- Ba2SrWO6 (P21): r2SCAN volume of the unit cell (20 atoms) 326.4 Å³
- Tl2O2ClI (#25): r2SCAN+D3(BJ) unit cell volume 141.5 Å³, number of formula units Z 1
- Cs6Sb2Se7 (#4): HSE06+D3 volume of the conventional unit cell (Z = 2) 1196 Å³, volume per atom 39.86 Å³
- Cd4ZnHgSe5Te (#8): r2SCAN volume of the conventional unit cell (Z = 2) 694.1 Å³
- hafnium nickel silicide (HfNiSi) (#216): PBEsol volume of the unit cell 188.6 Å³, number of formula units Z 4, volume per atom 15.71 Å³
- Ba2B2O5 (#14): r2SCAN unit cell volume (36 atoms) 571.0 Å³
- Fe6PtPdIr2 (P4mm): HSE06 (remark: not the ground state; doubtful: it relaxed to a cell whose proportions differ from the given one's by over 8%) unit cell volume (Z = 1) 136.8 Å³
- niobium vanadium oxide (Nb3VO8) (#21): WC unit cell volume 272.0 Å³, number of formula units Z 2
- Dy2PdGeO6 (#11): r2SCAN volume of the unit cell 261.2 Å³, number of atoms in the cell 20
- RbSrRhF6 (F-43m): r2SCAN unit cell volume (36 atoms) 525.7 Å³
- chromium rhodium carbide (Cr2Rh2C) (#166): PBEsol cell volume V (hexagonal axes) 164.8 Å³, number of atoms in the cell 15
- RaAg2SiSe4 (#23): r2SCAN+rVV10 volume of the unit cell 427.4 Å³, number of atoms in the cell 16
- L21 Rh2CuSn: r2SCAN volume of the unit cell (16 atoms) 234.0 Å³
- strontium zirconium tin oxide (Sr2ZrSnO6) (#123): WC volume of the unit cell (Z = 1) 139.0 Å³
- calcium aluminum iron oxide (Ca6AlFeO2) (#225): PBEsol unit cell volume 860.7 Å³, number of atoms in the cell 40, volume per atom 21.52 Å³
- zinc sulfide (ZnS) (#156): PBE unit-cell volume (32 atoms) 646.0 Å³